{"formula": "Ca3Fe12Ti16VO48", "sg": "R3", "xc": "r2SCAN+U", "unit cell volume (hexagonal axes, Z = 3) [Å³]": 2510}
{"formula": "Re5Si", "sg": "Cmmm", "xc": "DFT-PBEsol", "conventional cell volume (Z = 2) [Å³]": 171.3, "volume per atom [Å³]": 14.28}
{"formula": "SrO", "sg": "P6_3/mmc", "xc": "DFT-r2SCAN", "volume of the unit cell [Å³]": 68.07, "number of formula units Z": 2}
{"formula": "sinoite (Si2ON2)", "xc": "DFT-HSE06", "cell volume V [Å³]": 237.8, "number of formula units Z": 4}